First-principles data

formula, symmetry, functional, result
barium hexathiohypodiphosphate, P21/c, r²SCAN+rVV10, cell volume (Z = 2) 510.2 Å³
Ta4AlGa, Cmmm, LAK, cell volume 213.4 Å³; number of formula units Z 2; volume per atom 17.78 Å³
Ir3Al5, P2/m, HSE12s+SOC, cell volume 124.8 Å³; number of formula units Z 1
SrYZn, P4/nmm, PBEsol, cell volume 185.6 Å³; number of atoms in the cell 6